Calculated properties

LaNiZn2Ga in P4/mmm | r2SCAN meta-GGA | volume of the conventional unit cell: 95.80 Å³ | number of atoms in the cell: 5
monoclinic BiAgO2 in C2/m | DFT (PBEsol) | volume of the conventional unit cell (Z = 4): 287.2 Å³
tetragonal MnV2 in I4/mmm | MS-B86bl | volume of the conventional unit cell: 73.11 Å³ | number of atoms in the cell: 6 | volume per atom: 12.19 Å³
orthorhombic Ni3Co3MoTa in Amm2 | PET-OMat-S (machine-learned potential) | volume of the conventional unit cell: 189.8 Å³ | number of atoms in the cell: 16